DFT results

crystal & space group & theory & result \\
\hline
orthorhombic Ba2 P2 Zn1 & Ibam & DFT (r2SCAN) & volume of the unit cell (Z = 4) 573.6 Å³ \\
tetragonal Cu1 P2 Si1 & I-42d & PET-OMAD-S (machine-learned potential) & conventional cell volume (16 atoms) 279.3 Å³ \\